Calculated properties

r²SCAN shifted to the HSE06 gap predicts that AlLiNa2H6 (space group R-3, rhombohedral) has a refractive index extrapolated to infinite wavelength of 1.79, an optical permittivity ε_opt of 3.22, a refractive index at 589 nm of 1.84, a double refraction at long wavelengths of 0.003, a Δn at 589 nm of 0.004 and an Abbe number (ν_d) of 25.
r²SCAN+rVV10 shifted to the HSE06 gap gives Ag2BaSiTe3S (space group Cm, monoclinic) a refractive index extrapolated to infinite wavelength of 2.72, an optical permittivity ε_opt of 7.42, a refractive index at 589 nm of 3.08, a double refraction at long wavelengths of 0.254, a Δn at 589 nm of 0.369 and a direct-transition absorption onset at α = 1 × 10⁴ cm⁻¹ of 2.26 eV.
r²SCAN+rVV10 shifted to the HSE06 gap gives La2SeS2 (space group Cmc21, orthorhombic) a refractive index extrapolated to infinite wavelength of 2.72, an optical permittivity ε_opt of 7.41, a refractive index at 589 nm of 2.99, a double refraction at long wavelengths of 0.154, a Δn at 589 nm of 0.242 and a direct-transition absorption onset at α = 1 × 10⁴ cm⁻¹ of 1.93 eV.
r²SCAN shifted to the HSE06 gap predicts that Zn4CsSbO7 (space group P63mc, hexagonal) has a refractive index extrapolated to infinite wavelength of 1.96, an optical permittivity ε_opt of 3.86, a refractive index at 589 nm of 2.04, a double refraction at long wavelengths of 0.011, a Δn at 589 nm of 0.014 and an Abbe number (ν_d) of 13.
r²SCAN+U shifted to the HSE06 gap gives NiCa2F6 (space group P42/mnm, tetragonal) a refractive index extrapolated to infinite wavelength of 1.45, an optical permittivity ε_opt of 2.12, a refractive index at 589 nm of 1.46, a double refraction at long wavelengths of 0.025, a Δn at 589 nm of 0.025 and an Abbe number (ν_d) of 87.
r²SCAN shifted to the HSE06 gap gives CsTaCl2F4 (space group P42/mcm) a refractive index extrapolated to infinite wavelength of 1.57, an optical permittivity ε_opt of 2.46, a refractive index at 589 nm of 1.59, a double refraction at long wavelengths of 0.061, a Δn at 589 nm of 0.070 and an Abbe number (ν_d) of 39.
r²SCAN+rVV10 shifted to the HSE06 gap gives CdBaSb (space group C2/m, monoclinic) a refractive index extrapolated to infinite wavelength of 3.49, an optical permittivity ε_opt of 12.2, a refractive index at 589 nm of 4.74, a double refraction at long wavelengths of 0.390, a Δn at 589 nm of 1.240 and a direct-transition absorption onset at α = 1 × 10⁴ cm⁻¹ of 1.17 eV.
r²SCAN shifted to the HSE06 gap gives Fe2Sr3N4 (space group Pnna, orthorhombic) a refractive index extrapolated to infinite wavelength of 2.61, an optical permittivity ε_opt of 6.83, a refractive index at 589 nm of 2.98, a double refraction at long wavelengths of 0.427, a Δn at 589 nm of 0.649 and a direct-transition absorption onset at α = 1 × 10⁴ cm⁻¹ of 2.41 eV.
r²SCAN shifted to the HSE06 gap gives LaK3Sb2O6 (space group P-3m1, trigonal) a refractive index extrapolated to infinite wavelength of 1.85, an optical permittivity ε_opt of 3.42, a refractive index at 589 nm of 1.90, a double refraction at long wavelengths of 0.073, a Δn at 589 nm of 0.093 and an Abbe number (ν_d) of 21.
r²SCAN+rVV10 shifted to the HSE06 gap predicts that ZrPbO3 (space group R-3, rhombohedral) has a refractive index extrapolated to infinite wavelength of 2.17, an optical permittivity ε_opt of 4.69, a refractive index at 589 nm of 2.24, a double refraction at long wavelengths of 0.083, a Δn at 589 nm of 0.087 and an Abbe number (ν_d) of 22. When ZrPbO3 (Pbam) is measured, the refractive index is 2.2 (at 589 nm, greatest principal value) and the electronic permittivity is 4.8.
r²SCAN+U shifted to the HSE06 gap predicts that UIn2TlI6 (space group R3, rhombohedral) has a refractive index extrapolated to infinite wavelength of 2.15, an optical permittivity ε_opt of 4.60, a refractive index at 589 nm of 2.29, a double refraction at long wavelengths of 0.035, a Δn at 589 nm of 0.047 and an Abbe number (ν_d) of 8.9.
r²SCAN shifted to the HSE06 gap predicts that Ba3MgSi2O8 (space group P-3) has a refractive index extrapolated to infinite wavelength of 1.78, an optical permittivity ε_opt of 3.16, a refractive index at 589 nm of 1.80, a double refraction at long wavelengths of 0.013, a Δn at 589 nm of 0.014 and an Abbe number (ν_d) of 59.
r²SCAN+U shifted to the HSE06 gap predicts that Mn2Na4O5 (space group Fddd, orthorhombic) has a refractive index extrapolated to infinite wavelength of 1.87, an optical permittivity ε_opt of 3.48, a refractive index at 589 nm of 1.93, a double refraction at long wavelengths of 0.165, a Δn at 589 nm of 0.194 and an Abbe number (ν_d) of 20.
r²SCAN shifted to the HSE06 gap predicts that AlMnYS4 (space group Imma, orthorhombic) has a refractive index extrapolated to infinite wavelength of 2.38, an optical permittivity ε_opt of 5.67, a refractive index at 589 nm of 2.53, a double refraction at long wavelengths of 0.042, a Δn at 589 nm of 0.059 and a direct-transition absorption onset at α = 1 × 10⁴ cm⁻¹ of 2.54 eV.
r²SCAN+rVV10 shifted to the HSE06 gap gives Tl2SiSe3 (space group P-1, triclinic) a refractive index extrapolated to infinite wavelength of 2.77, an optical permittivity ε_opt of 7.70, a refractive index at 589 nm of 3.14, a double refraction at long wavelengths of 0.230, a Δn at 589 nm of 0.361 and a direct-transition absorption onset at α = 1 × 10⁴ cm⁻¹ of 2.40 eV.
r²SCAN shifted to the HSE06 gap gives Cs3AuSi4 (space group Pmmn) a refractive index extrapolated to infinite wavelength of 2.89, an optical permittivity ε_opt of 8.36, a refractive index at 589 nm of 3.06, a double refraction at long wavelengths of 0.888, a Δn at 589 nm of 0.841 and a direct-transition absorption onset at α = 1 × 10⁴ cm⁻¹ of 1.43 eV.
r²SCAN shifted to the HSE06 gap predicts that Cu2Al2TeS3 (space group C2) has a refractive index extrapolated to infinite wavelength of 2.51, an optical permittivity ε_opt of 6.29, a refractive index at 589 nm of 2.67, a double refraction at long wavelengths of 0.023, a Δn at 589 nm of 0.034 and a direct-transition absorption onset at α = 1 × 10⁴ cm⁻¹ of 2.58 eV.